Simulation summary

Ga2Sb4N3P3 (No. 156) by r²SCAN -> unit cell volume (Z = 1) 248.6 Å³
Tl2CdGeS4 (I-42m) by HSE06 -> unit cell volume 410.4 Å³, number of atoms in the cell 16
NbC (No. 187) by r²SCAN -> unit cell volume (2 atoms) 23.19 Å³
Cu7Cr8SnO32 (No. 2) by r²SCAN+U -> unit cell volume 588.0 Å³, number of formula units Z 1
TlCrSe2 (No. 166) by r²SCAN -> unit cell volume (hexagonal axes) 283.2 Å³, number of formula units Z 3
MgGeN2 (No. 14) by revTPSS -> unit cell volume 197.3 Å³, number of atoms in the cell 16
TiNiAl3 (No. 156) by r²SCAN -> unit cell volume 79.05 Å³, number of formula units Z 1
BaCaHfZrO6 (No. 47) by PBE -> unit cell volume 144.9 Å³, number of formula units Z 1
Be2OF2 (Cmc21) by r²SCAN -> unit cell volume 175.6 Å³, number of formula units Z 4
ScNbCr4 (F-43m) by r²SCAN -> unit cell volume 358.3 Å³, number of formula units Z 4, volume per atom 14.93 Å³
Nb2Co5Ni (No. 65) by MACE-MPA-0 (machine-learned potential) -> unit cell volume 198.6 Å³, number of formula units Z 2
ZrSnPtS6 (No. 156) by rev-vdW-DF2 -> unit cell volume (Z = 1) 191.0 Å³